First-principles data

Task: estimate the PBE+D3(BJ) result for CdCl2 [R-3m] (+1% [11-20] uniaxial strain).
Answer: static dielectric constant κ 7.0

Task: estimate the r2SCAN+rVV10 result for LiBePdBr5 [Cm].
Answer: static dielectric constant κ 5.7

Q: What does r2SCAN+rVV10 give for BaCaNCl [R3m]?
A: The static dielectric constant κ is 16.9.

When La2O3 (phase not stated) is measured, the static permittivity is 30 (gate dielectric material).
Task: estimate the PBE result for La2O3 [P-3m1] (using the Y2O3 cell parameters).
Answer: static dielectric constant κ 16.4